First-principles data

[r²SCAN with HSE06 band edges] chalcopyrite ZnSiAs2, As antisite on the Si site: transition level above valence band (+1/0) = 1.00 eV, transition level below conduction band (+1/0) = 0.77 eV, transition level above valence band (0/-1) = 1.42 eV, transition level below conduction band (0/-1) = 0.34 eV
[PBEsol] TiNb2CN2 (I4/mmm), (110) surface, 4.3 Å film (remark: doubtful): density of states within about 0.2 eV of the Fermi level = 0.526 states/eV per atom
[r²SCAN] MnZrAs (I4/mmm, no. 139): nearest neighbours (Mn–As) = 2.64 Å, nearest neighbours (Zr–As) = 2.76 Å
[r²SCAN+rVV10] non-crystalline 64.8HfO2–11.7La2O3–23.5TiO2 (mol%) (remark: a learned potential made the glass): electronic dielectric constant = 4.43, static dielectric constant = 22.8
[GLLB-SC] MgSrAsBr (P4/nmm, no. 129): mean electron mass = 0.26 m_e
[G0W0 with spin-orbit coupling] ZnSb2O4 (P42/mbc): calculated band gap = 4.34 eV
[r²SCAN + spin-orbit coupling] BaB12H12 (P31c, no. 159), negative charge carriers (e⁻): Seebeck coefficient at 600 K (doping 1e+18 per cm³) = -683 μV/K, Seebeck coefficient at 600 K (doping 1e+19 per cm³) = -486 μV/K, Seebeck coefficient at 600 K (doping 1e+20 per cm³) = -301 μV/K, Seebeck coefficient at 600 K (doping 1e+21 per cm³) = -162 μV/K
[r²SCAN+rVV10] LuRbAs2S7 (C2, no. 5): volume = 27.1 Å³/atom